Computed values

DFT-PBEsol gives Fe7Co2 (space group P-3m1) a mean spin polarisation of the phonon-limited current of 61 %, a highest spin polarisation of the phonon-limited conductivity along any direction of 67 %, an abs(mean current spin polarization), e–ph scattering only of 61 % and an electrical resistivity due to phonon scattering at 300 K along the least resistive direction of 4.28 μΩ·cm.